Computed values

| Compound | Symmetry | Functional | Result |
|---|---|---|---|
| GeSn3O4 | Amm2 | rVV10 | unit-cell volume 285.8 Å³; number of atoms in the cell 16 |
| Zr3Ir2NiZnAl2 | Amm2 | PBEsol | unit-cell volume 294.5 Å³; number of atoms in the cell 18 |
| zirconium cobalt nickel phosphide (ZrCoNi2P) | Cmce | r2SCAN+rVV10 | unit-cell volume 502.8 Å³; number of atoms in the cell 40; volume per atom 12.57 Å³ |
| LaYSbBi | Cm | HSE06 | unit-cell volume 264.1 Å³; number of formula units Z 2; volume per atom 33.01 Å³ |
| zinc-blende GaSb | F-43m | PBEsol | unit-cell volume (Z = 4) 228.2 Å³ |
| lithium iron aluminum oxide (Li3FeAl2O6) | C2/m | r2SCAN | unit-cell volume (Z = 2) 201.1 Å³ |
| rock-salt gallium mononitride | - | MS2 | unit-cell volume (Z = 4) 76.20 Å³ |
| Sc4Zr4In | I4/mmm | r2SCAN | unit-cell volume (18 atoms) 421.6 Å³ |
| Ge2BiAsSe5 | Cm | HSE06 | unit-cell volume (18 atoms) 485.6 Å³ |
| (H3O)UVO6 | P2_1/c | r2SCAN+rVV10 | unit-cell volume 545.3 Å³; number of formula units Z 4; volume per atom 11.36 Å³ |
| Ta-Rh-Zn compound TaRh2Zn | Pmmm | r2SCAN-L | unit-cell volume 59.50 Å³; number of atoms in the cell 4; volume per atom 14.88 Å³ |
| thallium indium telluride (TlInTe) | R-3m | r2SCAN+rVV10 | unit-cell volume (hexagonal axes, 18 atoms) 580.5 Å³ |